First-principles data

Crystal; Symmetry; Theory; Result
hexagonal zirconium monotelluride; P6_3mc; vdW-DF-cx; "unit cell volume 111.5 Å³; number of atoms in the cell 4"
tetragonal TaFe6In; P4/mmm; GGA-PBEsol; "unit cell volume 101.8 Å³; number of formula units Z 1"
trigonal MgYAl4; P-3m1; r²SCAN; unit cell volume (12 atoms) 230.8 Å³
tetragonal LaBiAl2O6; P4_2/mcm; SevenNet-l3i5+D3(BJ) (machine-learned potential); unit cell volume (Z = 2) 216.5 Å³
hexagonal boron arsenide; P6_3mc; r²SCAN; unit cell volume (8 atoms) 109.4 Å³
2H-tantalum diselenide; -; r2SCAN+D3(BJ); "unit cell volume 133.7 Å³; number of atoms in the cell 6; volume per atom 22.28 Å³"
tetragonal TiTaNb2C4; P4mm; r²SCAN; "unit cell volume 87.74 Å³; number of atoms in the cell 8"
orthorhombic vanadium pentoxide; Pbam; PET-OMAD-S (machine-learned potential); unit cell volume (Z = 2) 195.4 Å³
tetragonal Mg5Y3; I4/mmm; MACE-MPA-0 (machine-learned potential); unit cell volume (16 atoms) 418.6 Å³
YScAlN3; Imm2; MACE-MPA-0 (machine-learned potential); "unit cell volume 140.6 Å³; number of formula units Z 2"
CuIr3; Pm-3m; GGA-PBEsol; "unit cell volume 54.41 Å³; number of formula units Z 1"
CaF2-type iron disilicide; -; r²SCAN; unit cell volume (12 atoms) 154.4 Å³
trigonal Mn3Co6In2Sb; P-3m1; PET-OMat-S (machine-learned potential); unit cell volume (Z = 1) 160.4 Å³
Ba6AsP2N; P21/c; r2SCAN+rVV10; "unit cell volume (20 atoms) 690.0 Å³; volume per atom 34.50 Å³"
monoclinic magnesium pyroborate; -; PBE0; "unit cell volume 342.4 Å³; number of atoms in the cell 36"
tetragonal SrSnO2; P4mm; PBE+D3(BJ); "unit cell volume (4 atoms) 67.30 Å³; volume per atom 16.82 Å³"
tetragonal Rb2CrBr4; P4/mmm; r2SCAN+U; "unit cell volume 270.0 Å³; number of formula units Z 1"
hexagonal LuAuGe; P6_3mc; r²SCAN; unit cell volume (Z = 2) 119.6 Å³
Co15OsAl15B; Cm; r²SCAN; "unit cell volume (Z = 2) 721.3 Å³; volume per atom 11.27 Å³"
HgSn2ZnTe4; C2/m; r²SCAN; "unit cell volume (16 atoms) 459.8 Å³; volume per atom 28.74 Å³"
rhombohedral Cs2TlVF6; R-3m; PBE+U; "unit cell volume (hexagonal axes) 625.5 Å³; number of formula units Z 3"
monoclinic mercuric chromate; P2_1/c; r²SCAN; "unit cell volume 354.0 Å³; number of formula units Z 4"
CuAlO2; Pna21; MACE-MPA-0 (machine-learned potential); unit cell volume (16 atoms) 182.2 Å³
trigonal InGeAsO6; P312; r²SCAN; "unit cell volume 94.41 Å³; number of formula units Z 1; volume per atom 10.49 Å³"